G0W0@HSE06 run on CdInSnMoO6 [R3], start: HSE06 finished: bandgap from single-shot GW on top of HSE06 = 1.61 eV, minimum spin-conserving direct band gap (HSE06+G0W0) = 1.72 eV, CBM exchange splitting (G0W0, HSE06 starting point) = 0.00 eV, splitting between majority- and minority-spin valence band edges in HSE06-based G0W0 = 0.00 eV